Simulation summary

r2SCAN run on orthorhombic Sr2Ga2O5 (space group Pbca) finished: conventional cell volume (72 atoms) = 1031 Å³, volume per atom = 14.32 Å³